Computed values

According to r2SCAN+rVV10, Cu2 Lu2 Mg1 S5 in Cmcm, orthorhombic has a mean atomic volume of 18 Å³ per atom.